DFT results

* Ga2Co15Ce2 [No. 166]: DFT (r2SCAN) Ce 5d partial density of states at the Fermi level per eV per Ce atom 0.33, Ce 4f partial density of states at the Fermi level per eV per Ce atom 1.28, Co 3d partial density of states at the Fermi level per eV per Co atom 0.56, Ga 4s partial density of states at the Fermi level per eV per Ga atom 0.035, Ga 4p partial density of states at the Fermi level per eV per Ga atom 0.25
* SrSi [Pnma]: DFT (r2SCAN) Sr 4d partial density of states at the Fermi level per eV per Sr atom 0.25, Si 3p partial density of states at the Fermi level per eV per Si atom 0.10
* Al2Ga3Y3 [No. 63]: DFT (r2SCAN) Y 4d partial density of states at the Fermi level per eV per Y atom 0.84, Ga 4s partial density of states at the Fermi level per eV per Ga atom 0.031, Ga 4p partial density of states at the Fermi level per eV per Ga atom 0.24, Al 3p partial density of states at the Fermi level per eV per Al atom 0.22
* Zn2Cu15Ba2 [No. 166]: DFT (r2SCAN) Ba 5d partial density of states at the Fermi level per eV per Ba atom 0.60, Cu 3d partial density of states at the Fermi level per eV per Cu atom 0.086, Zn 3d partial density of states at the Fermi level per eV per Zn atom 0.006
* Cu4NaAs2 [No. 166]: DFT (r2SCAN) Cu 3d partial density of states at the Fermi level per eV per Cu atom 0.17, As 4s partial density of states at the Fermi level per eV per As atom 0.018, As 4p partial density of states at the Fermi level per eV per As atom 0.53
* Sc5YP6 [No. 12]: DFT (r2SCAN) Y 4d partial density of states at the Fermi level per eV per Y atom 0.11, Sc 3d partial density of states at the Fermi level per eV per Sc atom 0.11, P 3p partial density of states at the Fermi level per eV per P atom 0.081
* AgMg6Sc3 [No. 11]: DFT (r2SCAN) Sc 3d partial density of states at the Fermi level per eV per Sc atom 1.15, Ag 4d partial density of states at the Fermi level per eV per Ag atom 0.025
* Ga5Pt2Mg5 [No. 12]: DFT (r2SCAN) Pt 5d partial density of states at the Fermi level per eV per Pt atom 0.17, Ga 4s partial density of states at the Fermi level per eV per Ga atom 0.062, Ga 4p partial density of states at the Fermi level per eV per Ga atom 0.40